Computed values

Formula & Theory & Remark & Result \\
\hline
a-Al0.8La0.2O1.29N0.14 gate dielectric on GaN & r2SCAN with hybrid band edges & a learned potential made the glass & valence-edge offset (barrier for holes) 0.722 eV \\
amorphous Ga0.7Hf0.3O1.65 on GaN & r2SCAN with hybrid band edges & a learned potential made the glass & valence-edge offset (barrier for holes) 1.33 eV \\
Ag deposited on a-SiO2 & r2SCAN with HSE06 band edges & a learned potential made the glass; doubtful & p-type barrier height 5.248 eV \\
NbRu deposited on a-HfO2 & r2SCAN with HSE06 band edges & a learned potential made the glass; doubtful & p-type barrier height 3.963 eV \\
crystalline Ti3NbN4 deposited on a-HfO2, interfacial oxygen 4.5 nm⁻² & r2SCAN with HSE06 band edges & a learned potential made the glass; doubtful & p-type barrier height 3.131 eV \\
LuSi on β-Ga2O3(100) & r2SCAN with HSE06 band edges & this method failed its lab check & p-type barrier height 4.06 eV \\
Au3Ru deposited on a-SiO2 & r2SCAN with HSE06 band edges & a learned potential made the glass; doubtful & p-type barrier height 4.42 eV \\
crystalline Pd3Ir deposited on a-HfO2, interfacial oxygen 4.5 nm⁻² & r2SCAN with HSE06 band edges & a learned potential made the glass; doubtful & p-type barrier height 2.066 eV \\
BaCo deposited on a-ZrO2 & r2SCAN with HSE06 band edges & a learned potential made the glass; doubtful & p-type barrier height 4.363 eV \\
crystalline Mo3WN4 deposited on a-ZrO2, interfacial oxygen 4.5 nm⁻² & r2SCAN with HSE06 band edges & a learned potential made the glass; doubtful & p-type barrier height 3.168 eV \\
a-AlDyO3 gate dielectric on 4H-SiC & r2SCAN with hybrid band edges & a learned potential made the glass; 4f levels left out & valence-edge offset (barrier for holes) 2.499 eV \\
Fe deposited on a-ZrO2 & r2SCAN with HSE06 band edges & a learned potential made the glass; doubtful & p-type barrier height 3.625 eV \\
crystalline Zr3NbN4 deposited on a-HfSiO4, interfacial oxygen 7 nm⁻² & r2SCAN with HSE06 band edges & a learned potential made the glass; doubtful & p-type barrier height 3.797 eV \\
crystalline NiRh deposited on a-HfO2, interfacial oxygen 2 nm⁻² & r2SCAN with HSE06 band edges & a learned potential made the glass; doubtful & p-type barrier height 2.799 eV \\
crystalline Ru3Sc deposited on a-Al2O3, interfacial oxygen 7 nm⁻² & r2SCAN with HSE06 band edges & a learned potential made the glass; doubtful & p-type barrier height 3.923 eV \\
a-Al0.6Ti0.4O1.24N0.31 gate dielectric on GaN & r2SCAN with hybrid band edges & a learned potential made the glass & valence-edge offset (barrier for holes) 0.455 eV \\
HfMn deposited on a-Al2O3 & r2SCAN with HSE06 band edges & a learned potential made the glass; doubtful & p-type barrier height 4.88 eV \\
Mo3Pt on amorphous ZrO2 & r2SCAN with HSE06 band edges & a learned potential made the glass; doubtful & p-type barrier height 3.742 eV \\
Ag on amorphous HfO2 & r2SCAN with HSE06 band edges & a learned potential made the glass; doubtful & p-type barrier height 3.87 eV \\
crystalline Re3W deposited on a-ZrO2 & r2SCAN with HSE06 band edges & a learned potential made the glass; doubtful & p-type barrier height 3.735 eV \\
Pt3La deposited on a-HfO2 & r2SCAN with HSE06 band edges & a learned potential made the glass; doubtful & p-type barrier height 3.789 eV \\
crystalline LuZr deposited on a-ZrO2, interfacial oxygen 2 nm⁻² & r2SCAN with HSE06 band edges & a learned potential made the glass; doubtful & p-type barrier height 4.401 eV \\
largely disordered LuNb deposited on a-Al2O3, interfacial oxygen 4.5 nm⁻² & r2SCAN with HSE06 band edges & a learned potential made the glass; doubtful & p-type barrier height 5.22 eV \\
CsCl-type HoHg(110)/rhombohedral Bi2Se3(0001) contact & r2SCAN+rVV10 with HSE06 band edges & this method failed a lab check: a barrier's change between two metals on one substrate; 4f levels left out & p-type barrier height 1.13 eV \\
a-Nb0.6La0.4O2.1 gate dielectric on GaN & r2SCAN with hybrid band edges & a learned potential made the glass & valence-edge offset (barrier for holes) 0.841 eV \\
crystalline Mo3NbC4 deposited on a-ZrO2 & r2SCAN with HSE06 band edges & a learned potential made the glass; doubtful & p-type barrier height 3.745 eV \\
amorphous Ga0.6Zr0.4O1.7 on GaN & r2SCAN with hybrid band edges & a learned potential made the glass & valence-edge offset (barrier for holes) 1.015 eV \\
amorphous Al0.9Hf0.1O1.13N0.28 on GaN & r2SCAN with hybrid band edges & a learned potential made the glass & valence-edge offset (barrier for holes) 0.602 eV \\
crystalline Zr3ScC4 deposited on a-HfO2, interfacial oxygen 7 nm⁻² & r2SCAN with HSE06 band edges & a learned potential made the glass; doubtful & p-type barrier height 3.876 eV \\
a-Ti0.9P0.1O2.05 gate dielectric on GaN & r2SCAN with hybrid band edges & a learned potential made the glass & valence-edge offset (barrier for holes) 1.104 eV \\
NbZr on amorphous Al2O3 & r2SCAN with HSE06 band edges & a learned potential made the glass; doubtful & p-type barrier height 4.58 eV \\
VTe2/monolayer Bi2Se3 contact & r2SCAN+rVV10 with HSE06 band edges & this method failed a lab check: a barrier's change between two contacts, against spectra & p-type barrier height 1.367 eV \\